DFT results

| formula | space group | case | theory | remark | result |
|---|---|---|---|---|---|
| beta-Mn3Al9Si | - | - | r2SCAN | - | largest atomic magnetic moment 1.94 μ_B; saturation magnetization 0.33 T; modulus of the electron spin polarization P(EF) 4 %; energy gain of the FM state over the most stable alternative spin configuration 8 meV per magnetic atom |
| Co(SH)S | P21/m | - | r2SCAN+rVV10 | - | electron effective mass parallel to the layers 0.48 m0; electron DOS effective mass 1.2 m0; Nc at room temperature 3.1e+19 cm⁻³; energy separation to the next conduction band 0.37 eV; valence-band hole effective mass 2.0 m0; in-plane hole effective mass m*h,∥ 1.7 m0 |
| Ba2BiO4 | I4/mmm | - | r2SCAN | - | perceptual lightness L* 39; a* value -4; b* -12; chroma in the CIE L*a*b* colour space 13 |
| MgCoCu2B | P4/mmm | - | PBEsol+SOC | - | mean density of states in a window of roughly ±0.2 eV centred on EF 0.628 states/eV per atom |
| RbKAuAs | P21/m | -2.25% biaxial strain in the (010) plane, other dimensions held | SG4 | doubtful | mean electronic dielectric constant ε∞ 7.215; n_avg (long-wavelength limit, mean over directions) 2.686 |
| K8Cr4UO18(NO3)2 | P-1 | - | r2SCAN | - | 11 component of the elastic stiffness tensor in Voigt notation 40.1 GPa; 12 component of the elastic stiffness tensor in Voigt notation 15.3 GPa; 13 component of the elastic stiffness tensor in Voigt notation 10.8 GPa; 22 component of the elastic stiffness tensor in Voigt notation 54.9 GPa; 23 component of the elastic stiffness tensor in Voigt notation 25.3 GPa; 33 component of the elastic stiffness tensor in Voigt notation 57.1 GPa |
| tetragonal Ba2PbO4(110)/cubic AlP(110) | - | - | r2SCAN+rVV10 | - | work of interfacial separation 1.90 J/m²; shortest interatomic distance across the interface 1.65 Å; interfacial dipole shift -1.57 eV |
| Ga5As3S3 | Pmm2 | - | r2SCAN | - | 11 component of the elastic stiffness tensor in Voigt notation 123 GPa; 12 component of the elastic stiffness tensor in Voigt notation 11.0 GPa; 13 component of the elastic stiffness tensor in Voigt notation 32.7 GPa; 22 component of the elastic stiffness tensor in Voigt notation 114 GPa; 23 component of the elastic stiffness tensor in Voigt notation 31.3 GPa; 33 component of the elastic stiffness tensor in Voigt notation 77.3 GPa |
| hexagonal Pd2Si(10-10)/rhombohedral SrCN2(01-12) | - | - | r2SCAN+rVV10 | - | shortest interatomic distance across the interface 1.84 Å; interfacial dipole shift 1.66 eV |
| CsTlV2O6 | C2/c | - | r2SCAN | - | average volume per atom 19 Å³ per atom |
| Ag5Cr2Cl12 | C2/m | - | r2SCAN+U | - | plasma frequency ωp 1.34 eV; vF,rms 4.40 ×10⁵ m/s; bulk resistivity × electron mean free path 119 ×10⁻¹⁶ Ω m²; minimum plasma frequency 0.09 eV; maximum plasma energy ħω_p 2.30 eV; product of resistivity and electron mean free path along the most favourable axis 40.6 ×10⁻¹⁶ Ω m² |
| Ca10Al6Si13N30 | P1 | - | r2SCAN | - | formation energy from the elements -1.4 eV atom⁻¹ |